Calculated properties

WRe7 [Pmmm] by SevenNet-0 (machine-learned potential) → volume of the conventional unit cell (Z = 1) 121.3 Å³
Sr2CaSnO [P4/mmm] by vdW-DF2 → volume of the conventional unit cell (5 atoms) 136.1 Å³
CaCo2O4 [Fd-3m] by PET-OMAD-S (machine-learned potential) → conventional cell volume (56 atoms) 586.5 Å³
ordered Ga0.5Al0.5P [R3m] by PBE+rVV10L → cell volume (hexagonal axes, 12 atoms) 248.1 Å³, volume per atom 20.67 Å³
AuAg2S2 [C2/m] by PET-OMat-S (machine-learned potential) (remark: doubtful: it relaxed to a cell whose proportions differ from the given one's by over 8%) → cell volume (20 atoms) 468.4 Å³
ZrPtZn2 [F-43m] by r2SCAN+SOC → cell volume V (16 atoms) 257.9 Å³
SiO2 [Pm] by DFT (PBE) → volume of the conventional unit cell (Z = 6) 234.7 Å³, volume per atom 13.04 Å³
SrLa4AcGa5HfO18 [P3] by DFT (r2SCAN) → volume of the conventional unit cell (Z = 1) 366.3 Å³, volume per atom 12.21 Å³